Simulation summary

crystal  symmetry  functional  result
MoIr intermetallic  Pmma, no. 51  MACE-MPA-0 (machine-learned potential)  unit cell volume (12 atoms) 180.1 Å³; volume per atom 15.00 Å³
Sr2Pt2InSn3 intermetallic  P1, no. 1  PBEsol  volume of the unit cell 193.5 Å³; number of formula units Z 1
lead cadmium tin sulfide Pb2CdSn2S5  R-3m, no. 166  PET-OMat-S (machine-learned potential)  volume of the unit cell (hexagonal axes, 30 atoms) 748.1 Å³
rubidium rhodium antimonide RbRhSb  P4/nmm, no. 129  PBE  unit cell volume (Z = 2) 211.1 Å³
MgMoRh2 intermetallic  P4/mmm, no. 123  PET-OMat-S (machine-learned potential)  conventional cell volume (Z = 1) 59.93 Å³; volume per atom 14.98 Å³
magnesium molybdenum chloride MgMo6Cl14  R-3, no. 148  r2SCAN+rVV10  unit-cell volume (hexagonal axes, Z = 3) 1544 Å³; volume per atom 24.50 Å³
AuSb2  Pa-3  LDA  volume of the unit cell 297.7 Å³; number of formula units Z 4
Al3InN2As2  P-4m2, no. 115  PBEsol  cell volume V (8 atoms) 131.3 Å³
rubidium silver plutonium sulfide Rb2Ag2PuS4  C2/m, no. 12  r2SCAN+rVV10  unit cell volume (Z = 2) 450.7 Å³
W3Cu2Al3 intermetallic  P3m1, no. 156  PBEsol  cell volume 123.0 Å³; number of formula units Z 1
GaHg2CuTe2S2  P1, no. 1  HSE06  cell volume (8 atoms) 210.8 Å³
niobium oxide NbO2  I4_1/amd, no. 141  r2SCAN  cell volume V (12 atoms) 141.8 Å³
SrPdAl3 intermetallic  I4mm, no. 107  PET-OMat-S (machine-learned potential)  conventional cell volume (Z = 2) 211.9 Å³; volume per atom 21.19 Å³
RbAlH4  I-4m2  MACE-MPA-0+D3(BJ) (machine-learned potential)  cell volume (Z = 2) 193.4 Å³; volume per atom 16.12 Å³
NbRe2 intermetallic  I4/mmm, no. 139  PBEsol  cell volume V 93.12 Å³; number of formula units Z 2
PdAl intermetallic  P2_13, no. 198  r2SCAN  cell volume V 115.1 Å³; number of formula units Z 4
PdSn intermetallic  P6_3/mmc, no. 194  AM05  cell volume V (Z = 2) 78.85 Å³
barium lutetium vanadium oxide Ba2LuVO6  Fm-3m, no. 225  r2SCAN  volume of the unit cell 550.3 Å³; number of atoms in the cell 40
Ni6SbTe2  I4mm, no. 107  WC  conventional cell volume 272.8 Å³; number of formula units Z 2
nickel oxide NiO2  I4_1/amd, no. 141  r2SCAN+U  unit cell volume (Z = 4) 120.8 Å³
Al6PAs2Sb3  P3m1  PBEsol  unit cell volume 306.6 Å³; number of atoms in the cell 12; volume per atom 25.55 Å³
CSi4  C2/m, no. 12  PBEsol  unit cell volume 310.8 Å³; number of atoms in the cell 20
niobium zirconium oxide NbZrO4  P4/mmm, no. 123  SevenNet-l3i5 (machine-learned potential)  unit cell volume (Z = 1) 66.57 Å³
CuSn2  Fm-3m  HSE06  unit cell volume 269.5 Å³; number of formula units Z 4